crystal & symmetry & case & experiment & functional & computed direct band gap [eV] \\
\hline
rhombohedral HgMgTe$_2$ & R3m, No. 160 & - & - & DFT (PBEsol) & 0.244 \\
15R-SiC & R3m, No. 160 & +1.6% strain along the [11-20] axis, no transverse cell relaxation & unstrained SiC (3C, F-43m): smallest direct gap = 6.0 eV (298 K) & DFT (PBEsol) & 3.117 \\
PbVAsO6 & P312 & (11-20) surface, 7.5 Å film & - & r2SCAN+rVV10 & 1.955 \\
BeAg2TiS4 & I-42m & -2% uniaxial strain along [100] & - & r2SCAN meta-GGA & 1.376 \\